r²SCAN run on LaLu0.5Sc0.5O3 in Pnma, random alloy finished: heat of mixing = 7.6 meV per atom, alloy interaction parameter = 0.152 eV per shared site, density ρ = 7.05 g cm⁻³, excess volume over the linear Vegard interpolation between end members = 0.1 %